Simulation summary

Ca4Ir2Mg3 [C2/m, No. 12] was studied in r²SCAN, where its N(EF) including spin-orbit coupling equals 0.54 per eV per atom and its cohesive energy with SOC equals 3.20 eV atom⁻¹.